Simulation summary

According to r2SCAN, Ba2Sr2In3 (space group R-3m) has an atomic volume of 40.8 Å³/atom.